Crystal	Space group	Case	Theory	Remark	Result
HgSn4SeTe4	I4mm, No. 107	at the lattice parameters of PbSn4SeTe4	GGA-PBEsol	doubtful: the cells may differ in a second way, such as a distortion that only some of them made, so their differences needn't come from the stated change	lowest optical-branch frequency at the BZ center (negative for an imaginary mode) -60.73 cm⁻¹
Mg4Zn2S3Se3	P3m1, No. 156	-	GGA-PBEsol	-	lowest optical-branch frequency at the BZ center (negative for an imaginary mode) 28.70 cm⁻¹; mean electronic dielectric constant ε∞ 5.168; polarization-averaged long-wavelength refractive index 2.273
Cs2NaGaF6	Fm-3m, No. 225	-	r²SCAN	-	lowest optical-branch frequency at the BZ center (negative for an imaginary mode) 83.86 cm⁻¹; mean electronic dielectric constant ε∞ 2.266; polarization-averaged long-wavelength refractive index 1.505; birefringence (ne − no) 0.000
Sn6SiC	P3m1	+1.5% biaxial strain in the (0001) plane	LDA	-	lowest optical-branch frequency at the BZ center (negative for an imaginary mode) 30.74 cm⁻¹
P2O2S	P-3m1, No. 164	-	MACE-MPA-0 (machine-learned potential)	doubtful: it relaxed to a cell whose proportions differ from the given one's by over 8%	lowest optical-branch frequency at the BZ center (negative for an imaginary mode) -100.5 cm⁻¹
calcium nitride (Ca3N2)	P-3m1, No. 164	(10-10) plane strained biaxially by -1.2%	HSE	-	lowest optical-branch frequency at the BZ center (negative for an imaginary mode) 125.2 cm⁻¹
In4As2NP	Cm, No. 8	under 2 GPa pressure	PET-MAD-S 1.6 (machine-learned potential)	-	lowest optical-branch frequency at the BZ center (negative for an imaginary mode) 41.25 cm⁻¹
In3Al2AsSb4	R3m	-0.5% biaxial strain in the (0001) plane	BEEF-vdW	-	lowest optical-branch frequency at the BZ center (negative for an imaginary mode) 23.97 cm⁻¹
ScZr2MgN	P4/mmm, No. 123	(001) plane strained biaxially by +1.6%	HISS	-	lowest optical-branch frequency at the BZ center (negative for an imaginary mode) 188.3 cm⁻¹
omega-titanium	-	under uniaxial strain of +1.5% in the [0001] direction, other dimensions fixed	HSEsol	-	lowest optical-branch frequency at the BZ center (negative for an imaginary mode) 139.5 cm⁻¹
ZrHf2Se4Te2	P3m1, No. 156	at the lattice parameters of ZrPt2Se4Te2	r2SCAN+D3(BJ)	-	lowest optical-branch frequency at the BZ center (negative for an imaginary mode) 36.75 cm⁻¹
Ga2NSb	Pmc21, No. 26	under 2 GPa pressure	GGA-PBEsol	-	lowest optical-branch frequency at the BZ center (negative for an imaginary mode) 31.97 cm⁻¹
TaNbSb2O10	Amm2, No. 38	-	HISS	-	lowest optical-branch frequency at the BZ center (negative for an imaginary mode) 73.81 cm⁻¹
ScIrCoGa	F-43m, No. 216	-	SevenNet-0 (machine-learned potential)	-	lowest optical-branch frequency at the BZ center (negative for an imaginary mode) 95.95 cm⁻¹
NbTiSi2	Pmn21, No. 31	-	PET-MAD-S 1.6 (machine-learned potential)	-	lowest optical-branch frequency at the BZ center (negative for an imaginary mode) 158.7 cm⁻¹
germanium tetrafluoride (GeF4)	I-43m, No. 217	under 6 GPa pressure	rVV10	-	lowest optical-branch frequency at the BZ center (negative for an imaginary mode) 140.5 cm⁻¹
Hg2Be4Se3Te3	P3m1, No. 156	-	PET-OMat-S (machine-learned potential)	-	lowest optical-branch frequency at the BZ center (negative for an imaginary mode) 17.33 cm⁻¹
TiSnTaSe6	P3m1	-	HSE06+D3(BJ)	-	lowest optical-branch frequency at the BZ center (negative for an imaginary mode) 25.85 cm⁻¹
Ge4SeTe3	Cmmm, No. 65	-	r²SCAN	-	lowest optical-branch frequency at the BZ center (negative for an imaginary mode) -119.7 cm⁻¹
Ca2Pd3Si	R-3m, No. 166	(11-20) plane strained biaxially by -1%	PET-OMat-S (machine-learned potential)	-	lowest optical-branch frequency at the BZ center (negative for an imaginary mode) 82.86 cm⁻¹
ZrScAg8	P4/m, No. 83	-	r²SCAN	-	lowest optical-branch frequency at the BZ center (negative for an imaginary mode) 80.98 cm⁻¹
2H graphite (carbon)	-	[11-20], [0001] shear strain component = +2.4%	rVV10	-	lowest optical-branch frequency at the BZ center (negative for an imaginary mode) 44.39 cm⁻¹
dimanganese boride (Mn2B)	I4/mcm, No. 140	-	BLYP	-	lowest optical-branch frequency at the BZ center (negative for an imaginary mode) 186.9 cm⁻¹
diindium pentatelluride (In2Te5)	I4/m, No. 87	(001) plane strained biaxially by -4.5%	PET-OMAD-S (machine-learned potential)	-	lowest optical-branch frequency at the BZ center (negative for an imaginary mode) 33.41 cm⁻¹